Calculated properties

* Ba3SrTa2O9 (P63/mmc), Ba migration by the interstitial mechanism, charge: 2, path: the easiest that leads in all three directions: r²SCAN on a learned potential's paths migration barrier in all three directions 0.54 eV